## In2BiTe in P4/mmm
GAM results
conventional cell volume: 140.6 Å³
number of atoms in the cell: 4